{"compound": "ZrRu2Si", "space_group": "Fm-3m", "method": "DFT-r2SCAN", "rms vibrational amplitude of ruthenium along a single axis at T = 298 K [Å]": 0.055, "rms vibrational amplitude of zirconium along a single axis at T = 298 K [Å]": 0.054, "rms vibrational amplitude of silicon along a single axis at T = 298 K [Å]": 0.073}
{"compound": "Cr3NiS6", "space_group": "R-3", "method": "DFT-r2SCAN", "rms vibrational amplitude of nickel along a single axis at T = 298 K [Å]": 0.099, "rms vibrational amplitude of chromium along a single axis at T = 298 K [Å]": 0.081, "rms vibrational amplitude of sulfur along a single axis at T = 298 K [Å]": 0.083}
{"compound": "La5Mo2O12", "space_group": "P1", "method": "r²SCAN+U", "rms vibrational amplitude of lanthanum along a single axis at T = 298 K [Å]": 0.070, "rms vibrational amplitude of molybdenum along a single axis at T = 298 K [Å]": 0.067, "rms vibrational amplitude of oxygen along a single axis at T = 298 K [Å]": 0.085}
{"compound": "BeS", "space_group": "P42/mnm", "method": "DFT-r2SCAN", "rms vibrational amplitude of beryllium along a single axis at T = 298 K [Å]": 0.089, "rms vibrational amplitude of sulfur along a single axis at T = 298 K [Å]": 0.076}
{"compound": "rhabdophane-type SmPO4", "space_group": "P6422", "method": "DFT-r2SCAN", "rms vibrational amplitude of samarium along a single axis at T = 298 K [Å]": 0.073, "rms vibrational amplitude of phosphorus along a single axis at T = 298 K [Å]": 0.075, "rms vibrational amplitude of oxygen along a single axis at T = 298 K [Å]": 0.098}
{"compound": "cubic perovskite RuBaO3", "space_group": "Pm-3m", "method": "DFT-r2SCAN", "rms vibrational amplitude of barium along a single axis at T = 298 K [Å]": 0.070, "rms vibrational amplitude of ruthenium along a single axis at T = 298 K [Å]": 0.049, "rms vibrational amplitude of oxygen along a single axis at T = 298 K [Å]": 0.085}
{"compound": "calcium ferrite-type Al2MgO4", "method": "DFT-r2SCAN", "rms vibrational amplitude of magnesium along a single axis at T = 298 K [Å]": 0.079, "rms vibrational amplitude of aluminum along a single axis at T = 298 K [Å]": 0.055, "rms vibrational amplitude of oxygen along a single axis at T = 298 K [Å]": 0.062}
{"compound": "ordered BiSbTe1.5Se1.5", "space_group": "R3m", "method": "r²SCAN+rVV10", "rms vibrational amplitude of bismuth along a single axis at T = 298 K [Å]": 0.116, "rms vibrational amplitude of antimony along a single axis at T = 298 K [Å]": 0.124, "rms vibrational amplitude of tellurium along a single axis at T = 298 K [Å]": 0.112, "rms vibrational amplitude of selenium along a single axis at T = 298 K [Å]": 0.108}